First-principles data

BaB4O7 (barium tetraborate) in Pnma was studied in r2SCAN+rVV10, where its cell volume (Z = 4) equals 423.4 Å³.
Within CHGNet 0.3.0+D3(BJ) (machine-learned potential), BeZnS2 in Cm is found to have a unit cell volume of 133.2 Å³ and a number of atoms in the cell of 8.
Within r2SCAN+rVV10, Cs3CrS3 in Cmce is found to have a volume of the unit cell of 1886 Å³ and a number of atoms in the cell of 56.
CaNi3In2 in P6/mmm was studied in DFT-LDA, where its volume of the unit cell (Z = 1) equals 99.19 Å³ and its volume per atom equals 16.53 Å³.
Within BEEF-vdW, ScRhPtSn in I-4m2 is found to have a volume of the unit cell of 139.6 Å³ and a number of atoms in the cell of 8.
Within r2SCAN meta-GGA, LiScSiO4 in C2/m is found to have a unit cell volume of 377.2 Å³ and a number of formula units Z of 4.
Within PET-OMAD-S+D3(BJ) (machine-learned potential), cubic perovskite strontium hafnium oxide is found to have a unit-cell volume of 67.63 Å³ and a number of atoms in the cell of 5.
Within HSE06 hybrid DFT, Ag4Zn2SnSiO8 in P1 is found to have a volume of the unit cell (16 atoms) of 227.2 Å³ and a volume per atom of 14.20 Å³.
Ga3B3As4Sb2 in P3m1 was studied in r2SCAN meta-GGA, where its conventional cell volume equals 236.8 Å³ and its number of atoms in the cell equals 12.
Mg2PdO3 in Immm was studied in vdW-DF, where its volume of the unit cell (12 atoms) equals 130.8 Å³.
Within HSE06 hybrid DFT, CaAu in Cmcm is found to have a unit cell volume of 207.0 Å³, a number of atoms in the cell of 8 and a volume per atom of 25.87 Å³.
CuZn14Al9V8N32 in P1 was studied in r2SCAN meta-GGA, where its unit-cell volume equals 713.0 Å³ and its number of atoms in the cell equals 64.